DFT results

Mg2TeSe (I-42d, No. 122), vacant Se site by r²SCAN+rVV10 with HSE06 band edges (remark: further charges may be stable) -> unpaired electrons (charge +2) 0.00, unpaired electrons (charge 0) 0.00, unpaired electrons (charge -1) 1
SrLaMgTaO6 (Pc, No. 7), Ca-for-La substitution by r²SCAN with HSE06 band edges -> unpaired electrons (charge +1) 0.00, unpaired electrons (charge 0) 1, unpaired electrons (charge -1) 0.00
Pr5Si2O8(SeO3)3F (P-1, No. 2), H interstitial by r²SCAN with HSE06 band edges -> unpaired electrons (charge +1) 0.00, unpaired electrons (charge 0) 1, unpaired electrons (charge -1) 0.00
hexagonal ZnSe, vacant Zn site by r²SCAN with HSE06 band edges (remark: further charges may be stable) -> unpaired electrons (charge +2) 0.00, unpaired electrons (charge 0) 0.00, unpaired electrons (charge -1) 1, unpaired electrons (charge -2) 0.00
Mg3ZnO4 (P-43m, No. 215), Li-for-Mg substitution by r²SCAN with HSE06 band edges (remark: further charges may be stable) -> unpaired electrons (charge 0) 1, unpaired electrons (charge -1) 0.00
takedaite (Ca3(BO3)2), N-for-O substitution by r²SCAN with HSE06 band edges -> unpaired electrons (charge +2) 1, unpaired electrons (charge +1) 0.00, unpaired electrons (charge 0) 1, unpaired electrons (charge -1) 0.00
CaSn2F6 (P-1, No. 2), La-for-Ca substitution by r²SCAN+rVV10 with HSE06 band edges -> unpaired electrons (charge +1) 0.00, unpaired electrons (charge 0) 1, unpaired electrons (charge -1) 0.00
Lu2Ti4O11 (C2/c), O vacancy, site 8f at 0.13 0.2 0.95 by r²SCAN with HSE06 band edges (remark: further charges may be stable) -> unpaired electrons (charge +2) 0.00, unpaired electrons (charge +1) 1, unpaired electrons (charge 0) 0.00